{"compound": "FeSi-type RuSi", "space_group": "P213", "method": "r2SCAN, harmonic", "r2SCAN ratio of the top to the bottom of the first phonon gap (1 if gapless)": 1.04, "phonon zero-point energy computed with the r2SCAN functional [meV/atom]": 50.4, "DFT (r2SCAN) vibrational entropy at T = 298 K [J/(mol K)]": 44.6}
{"compound": "AuB2Y2", "space_group": "#65", "method": "r²SCAN", "distance to the convex hull [meV/atom]": 102, "cohesive energy (E_coh) [eV atom⁻¹]": 5.47, "total density of states (TDOS) at E_F [per eV per atom]": 0.63, "bare Sommerfeld coefficient [mJ/(mol K²)]": 7.40, "calculated density [g cm⁻³]": 7.81, "spin-orbit-corrected formation energy per atom [eV atom⁻¹]": -0.671}